formula & space group & case & theory & result \\
\hline
Ba3Al2S6 & C2/c & at 300 K & r²SCAN+rVV10 & a-axis lattice thermal conductivity 1.3 W m⁻¹ K⁻¹; κ$_{lat}$ (b axis) 0.73 W m⁻¹ K⁻¹; lattice thermal conductivity along the c axis 1.1 W m⁻¹ K⁻¹ \\
BeGeSb$_2$ & I$\bar{4}$2d, #122 & at 300 kelvin & r²SCAN+rVV10 & a-axis lattice thermal conductivity 38 W m⁻¹ K⁻¹; κ$_{lat}$ (b axis) 38 W m⁻¹ K⁻¹; lattice thermal conductivity along the c axis 36 W m⁻¹ K⁻¹ \\
HgNiOsO$_6$ & P312, #149 & - & r²SCAN+U & Weiss constant θ -56 K \\
EuAg$_2$SnS$_4$ & I222, #23 & - & r²SCAN & magnetic moment 0.00 μB/atom \\
PbFe(SeO$_4$)$_2$ & C2/m, #12 & - & r²SCAN+U shifted to the HSE06 gap & refractive index at 589 nm normal to the bc plane 1.91; n$_b$(589 nm) 1.94; refractive index for 589 nm light polarised parallel to the c-axis 1.97 \\
LiTiPtGa & F$\bar{4}$3m, #216 & - & GGA-PBEsol & shear modulus (VRH average) 77.83 GPa; modulus of elasticity (Hill average) 199.1 GPa; elastic stiffness constant C$_{11}$ 201.7 GPa; elastic stiffness constant C$_{12}$ 124.4 GPa; elastic stiffness constant C$_{44}$ 123.9 GPa \\
Li$_6$PaO$_6$ & R$\bar{3}$m, #166 & - & HSE & calculated band gap in one spin channel 5.66 eV \\
Ti3Zn & Pmmn & - & r²SCAN & principal EFG component V$_{zz}$ at the Zn site 1.06 ×10²¹ V/m²; EFG asymmetry parameter η at the Zn site 0.74; magnitude of e²qQ/h at the Zn site 3.13 MHz; highest ν$_{NQR}$(Zn) 0.863 MHz \\
LiZn$_2$InTe$_4$ & I$\bar{4}$2m, #121 & - & r²SCAN+rVV10 shifted to the HSE06 gap & calculated absorption threshold measured from the band-gap energy 0.03 eV; E$_{onset}$ (direct absorption, α = 10/μm) 2.88 eV; coefficient of direct absorption for 589 nm light 0.00 per μm; ideal solar cell efficiency for a 0.5 μm thick absorber with direct absorption only 16.2 % \\
Fddd TiSi2(111) on Cmc21 BaZnF4(110) & - & - & r²SCAN+rVV10 & d$_{min}$ (film–substrate) 1.69 angstrom; dipole potential step across the interface -0.16 eV \\
SrIr$_4$Si$_2$ & P4$_2$/mnm, #136 & - & r²SCAN & strontium 4d density of states at the Fermi energy per eV per strontium atom 0.13; iridium 5d density of states at the Fermi energy per eV per iridium atom 0.54; silicon 3p density of states at the Fermi energy per eV per silicon atom 0.14 \\
Ca$_2$MnPt$_3$Si$_4$ & P$\bar{4}$m2, #115 & - & r²SCAN & Fermi-level density of states g(E$_F$) in the presence of SOC 0.42 per eV per atom; cohesive energy with SOC 5.04 eV atom⁻¹ \\
Cu3VTe3Se & R3m & - & r²SCAN & maximum TSM electromechanical coupling k² 1.2 %; largest thin-film piezoelectric coefficient e$_{31}$,f 0.19 C/m2; largest energy harvesting figure of merit e$_{31}$,f²/ε 0.39 GPa \\
Fe4Co3 & C2/m & - & r²SCAN & bulk modulus K 196 GPa \\
Ca$_2$NiRhO$_6$ & C2/m, #12 & - & r²SCAN+U & principal EFG component V$_{zz}$ at the Ca site -2.94 ×10²¹ V/m²; EFG asymmetry parameter η at the Ca site 0.41; magnitude of e²qQ/h at the Ca site 2.90 MHz; highest ν$_{NQR}$(Ca) 0.610 MHz; principal EFG component V$_{zz}$ at the Ni site -0.20 ×10²¹ V/m²; EFG asymmetry parameter η at the Ni site 0.35 \\
SrCa$_2$CoF$_8$ & P2/m, #10 & - & r²SCAN+U & single-crystal elastic constant C44 27.9 GPa; single-crystal elastic constant C55 14.5 GPa; single-crystal elastic constant C66 54.8 GPa; single-crystal elastic constant C15 14.5 GPa; single-crystal elastic constant C25 6.3 GPa; single-crystal elastic constant C35 -1.5 GPa \\
Ca$_2$Cu$_3$AlGe$_4$ & P$\bar{4}$m2, #115 & - & r²SCAN & phonon contribution to the resistivity at T = 300 K along the best-conducting axis 9.26 μΩ·cm \\
Ba$_3$Au$_2$Ge$_2$ & Immm, #71 & - & r²SCAN & g(E$_F$) 0.51 per eV per atom \\
RbNiIO6 & P312 & - & r²SCAN & V/N 15.3 Å^3/atom \\
Rb$_2$AgH$_3$ & Fmmm, #69 & - & r²SCAN+rVV10 shifted to the HSE06 gap & long-wavelength refractive index 1.71; electronic contribution to the dielectric constant 2.92; real part of the complex refractive index at 589 nm 1.79; long-wavelength Δn 0.032; 589 nm birefringence 0.045; E$_{onset}$ (direct absorption, α = 1/μm) 3.05 eV \\
hafnium sulphate & Pnma, #62 & - & r²SCAN & average Hf vibrational frequency ω$_{av}$ 155 cm⁻¹; average S vibrational frequency ω$_{av}$ 710 cm⁻¹; average O vibrational frequency ω$_{av}$ 527 cm⁻¹ \\
BaMn$_2$Fe$_4$O$_{11}$ & Cc, #9 & - & r²SCAN+U shifted to the HSE06 gap & long-wavelength refractive index 2.39; electronic contribution to the dielectric constant 5.71; real part of the complex refractive index at 589 nm 2.55; long-wavelength Δn 0.150; 589 nm birefringence 0.168; E$_{onset}$ (direct absorption, α = 1/μm) 2.78 eV \\
Ru$_3$PdGe$_4$ & R3, #146 & - & a learned potential, on a structure that the potential relaxed and DFT didn't & volume of the MLFF-optimized structure without DFT optimization 14.23 Å^3/atom; energy of formation ΔE$_f$ from a machine-learned interatomic potential at the geometry optimized with that potential rather than DFT -0.317 eV atom⁻¹; ML-potential decomposition energy (negative if stable, structure relaxed by the potential and not by DFT) 88 meV/atom \\
Sr$_6$Bi$_2$O$_{11}$ & P1, #1 & - & r²SCAN & G 42.2 GPa; E-modulus 109 GPa; Poisson ratio (ν) 0.29; density 6.00 g/cm^3; bulk modulus of elasticity 87.0 GPa; universal anisotropy index A^U 0.17 \\